Simulation summary

BaMnCO3F2 (space group P6_3/m), N atom occupying an O lattice site, sublattice concentration 1/18 | PBEsol | net spin magnetisation per cell: 29 μ_B | maximum local spin moment: 4.206 μ_B
ZnS (space group P3m1), Zr substituting for Zn (site 1 of 8), 1 in 24 | PBEsol (remark: doubtful: the moment doesn't fit the electron count, so bands are partly filled on this k-mesh) | net spin magnetisation per cell: 1.875 μ_B | maximum local spin moment: 0.834 μ_B
MgInBr3 (space group Pnma), neutral In antisite on the Mg site, cell size N_atoms = 40 | PBEsol (remark: doubtful) | net spin magnetisation per cell: 0.333 μ_B | maximum local spin moment: 0.112 μ_B
Li5HF4 (space group R-3m), neutral Li vacancy (site 2 of 3), cell size N_atoms = 40 | PBEsol | net spin magnetisation per cell: 1 μ_B | maximum local spin moment: 0.228 μ_B